crystal  space group  method  result
tetragonal ErNi₂P₂  #139  r²SCAN+rVV10  cell volume 135.2 Å³; number of atoms in the cell 10
orthorhombic Ge₃KNi₅  #63  r2SCAN  cell volume 542.2 Å³; number of atoms in the cell 36; volume per atom 15.06 Å³
trigonal B₃HgMgZr  #164  r2SCAN  cell volume (12 atoms) 154.0 Å³
orthorhombic PtRh₃  #65  rev-vdW-DF2  cell volume (Z = 2) 114.8 Å³; volume per atom 14.35 Å³
tetragonal Ac₄Cu₄O₄S₃Se  #107  MACE-MPA-0 (machine-learned potential)  cell volume 610.3 Å³; number of atoms in the cell 32
monoclinic Cd₅I₁₆Mn₃  #5  r²SCAN+rVV10  cell volume (Z = 2) 1900 Å³
hexagonal P₄Si₃  #173  PBE  cell volume 303.7 Å³; number of atoms in the cell 14
rhombohedral Ba₂₁MoO₄₂W₆  #148  r²SCANh  cell volume (hexagonal axes, Z = 3) 3541 Å³
Hf2ZrVN4  Pmmm  r2SCAN  cell volume (8 atoms) 89.77 Å³
monoclinic Ba₂EuNbO₆  #15  r2SCAN  cell volume 618.4 Å³; number of atoms in the cell 40
orthorhombic Ge₇Si  #25  LDA  cell volume 350.5 Å³; number of formula units Z 2
cubic AlIr₄Os₄Ta₄Zn₃  #215  r2SCAN  cell volume (Z = 1) 237.6 Å³
cubic HfMoNiZr  #216  r2SCAN  cell volume 273.9 Å³; number of formula units Z 4
MnCoNi2  Pmmm  MEAM (force field)  cell volume 45.27 Å³; number of formula units Z 1
rhombohedral F₆PtZn  #148  PBE  cell volume (hexagonal axes) 319.9 Å³; number of formula units Z 3; volume per atom 13.33 Å³
triclinic SbSe₃  #1  r²SCAN+rVV10  cell volume 1329 Å³; number of formula units Z 12
BaCd(SeO3)2  Pnma  r2SCAN  cell volume (40 atoms) 648.0 Å³
tetragonal InNiSc₂  #123  r2SCAN  cell volume 75.89 Å³; number of formula units Z 1
Zr2CS MAX phase  P63/mmc  PBEsol  cell volume 120.2 Å³; number of formula units Z 2; volume per atom 15.03 Å³
Li2FeCo3O8  R3m  PET-OMat-S (machine-learned potential)  cell volume (hexagonal axes) 401.4 Å³; number of formula units Z 3; volume per atom 9.556 Å³
monoclinic F₁₀FeGa₂Mn  #12  MACE-MPA-0 (machine-learned potential)  cell volume 381.1 Å³; number of atoms in the cell 28; volume per atom 13.61 Å³
tetragonal AlIrMn₂  #119  r2SCAN  cell volume 110.4 Å³; number of formula units Z 2; volume per atom 13.80 Å³
monoclinic Cd₃K₃Na₃PbS₁₂Sn₂  #5  PET-OMAD-S (machine-learned potential)  cell volume (Z = 2) 1281 Å³
CsO2Cl  Cmcm  PBEsol  cell volume 364.1 Å³; number of atoms in the cell 16